DFT results

| formula | symmetry | case | functional | remark | result |
|---|---|---|---|---|---|
| K2Rh3S4 | Fmmm | - | r2SCAN | - | calculated minimum direct band gap 0.57 eV |
| Al2TeSe2 | No. 109 | N dopant on a Se site | r2SCAN+rVV10 with HSE06 band edges | further charges may be stable | ZPL position for electron capture by a center of charge 0 2.60 eV; Franck–Condon shift for electron capture at charge 0 0.30 eV; average phonon energy for electron capture in charge state 0 34 meV; classical electron capture barrier ΔEb (initial charge 0) 4.36 eV; PL band maximum ħω_max for radiative capture of a CBM electron in charge state 0 2.30 eV; luminescence band width at room temperature for capture of an electron by the defect with charge 0 0.32 eV |
| InSiTe | No. 166 | - | r2SCAN+rVV10 | - | ∂Eg/∂p 21.1 meV/GPa; calculated bandgap volume deformation potential αV -0.61 eV; calculated dE_g^dir/d ln V -0.61 eV; bulk modulus under hydrostatic loading 29.0 GPa |
| Co2PdPt | No. 65 | - | r2SCAN | - | resistivity × MFP, worst axis 9.70 ×10⁻¹⁶ Ω m²; degree of transport spin polarisation 32 % |
| SrCa3O4 | No. 221 | F dopant on an O site, 3d position, fractional coordinates 0.5, 0, 0 | HSE06 | - | transition level ε(+/0) measured from the VBM 5.00 eV; transition level ε(+/0) measured down from the CBM 0.03 eV |
| CsTlZrCl6 | No. 163 | - | r2SCAN+rVV10 | - | Zr-site Vzz 0.176 ×10²¹ V/m²; η of the EFG at Zr 0.00; Zr quadrupolar coupling constant CQ (absolute value) 0.749 MHz; highest-frequency Zr NQR line 0.225 MHz; Cl-site Vzz 5.33 ×10²¹ V/m²; η of the EFG at Cl 0.34 |
| MgGe2O5 | Pbam | - | r2SCAN with independent particles and HSE06's gap | - | Abbe number Vd 54.7; spread in the absorption edge across light polarizations 0.53 eV; high-frequency dielectric constant ε∞ in the independent-particle approximation 3.31; theoretical maximum solar cell efficiency for a film 500 nm thick 0.0 %; α at λ = 589 nm 0.00 per μm |
| AgCd2AlO4 | No. 121 | - | r2SCAN | - | oxygen 2p occupation number per atom 5.3; centroid of the occupied O 2p PDOS (E_VBM = 0) -2.88 eV |
| Ba2RhN2 | No. 139 | - | r2SCAN | - | unscreened free-carrier plasma energy ħω_p 1.34 eV; energy of the lowest plasmon mode 0.60 eV; transparency bandwidth above the plasmon resonance 0.49 eV; solar absorptance at zero transmittance 71 %; mean imaginary part of the interband dielectric function from 800 to 2500 nm 3.2 |
| chalcopyrite CdSnAs2 | I-42d | (001) surface | r2SCAN+rVV10 | - | specific surface energy 0.8 J m-2 |
| Cr2Pt9Sb | No. 123 | - | r2SCAN+SOC | - | orbital moment per Cr atom (M ∥ c) 0.122 Bohr magnetons; Cr orbital moment for magnetization along the a axis 0.127 Bohr magnetons |
| Cs2UF6 | No. 71 | - | HSE06 | - | largest sphere-integrated U moment magnitude 1.69 Bohr magnetons |
| LaGaSe2 | No. 26 | - | PBEsol | doubtful | ε(0) 23 |
| InGa2AsP2 | No. 119 | - | r2SCAN | - | density 4.742 g/cm3; nearest-neighbor distance averaged over all atoms 2.424 Å; lattice parameter along the a axis 4.002 Å; unit cell dimension c 17.10 Å; average P-site bond length (4 nearest neighbors) 2.461 Å |
| La4BiSe3 | No. 47 | - | r2SCAN+rVV10 | - | bare plasma frequency ωpl 3.98 eV; vF,rms 5.88 ×10⁵ m/s; bulk resistivity × electron mean free path 18.8 ×10⁻¹⁶ Ω m²; lowest plasma frequency ωp 3.10 eV; ħω_p (max) 4.60 eV; resistivity–mean free path product along the best axis 14.7 ×10⁻¹⁶ Ω m² |
| BaPb2(CO3)2F2 | No. 166 | - | HSE06 | - | calculated bandgap 5.4 eV |
| Ca5ScAg6 | No. 65 | - | r2SCAN | - | interband contribution to ε2 at 0.5 eV 70; interband contribution to ε2 at 0.75 eV 22; interband contribution to ε2 at 1 eV 8.7; interband contribution to ε2 at 1.25 eV 6.0; interband contribution to ε2 at 1.5 eV 6.5; interband contribution to ε2 at 2 eV 8.6 |
| Li3CuNp2Se6 | No. 12 | 237Np Mössbauer parameters | r2SCAN | - | isomer shift at Np nuclei (NpAl2 standard) 0.00 mm/s |
| CuAl2AsSe2 | No. 119 | - | r2SCAN | - | r2SCAN Boltzmann-transport lattice thermal conductivity κl along the best-conducting direction at room temperature 10.04 W/(m K) |
| CoFe4Te4 | No. 25 | - | r2SCAN | - | largest atomic magnetic moment 3.07 Bohr magnetons; magnetization 0.00 T; energy advantage of parallel spin alignment over the best alternative arrangement -116 meV per magnetic atom |
| Ra2UTiO6 | No. 139 | - | r2SCAN+U | - | electron eff. mass (ab plane) 4.7 m_0; electron effective mass me* along the c direction 1.5 m_0 |
| Na4BiIn3O8 | No. 166 | - | HSE06 | - | calculated bandgap 2.5 eV |
| Co2MnAl | Fm-3m | at 600 K | r2SCAN | - | frequency ω at which the normalized cumulative κL reaches 50% 142 cm⁻¹; frequency ω at which the normalized cumulative κL reaches 90% 225 cm⁻¹ |
| Sc3SeS2 | No. 71 | - | PBEsol | - | shear modulus G 54 GPa; E-modulus 138 GPa |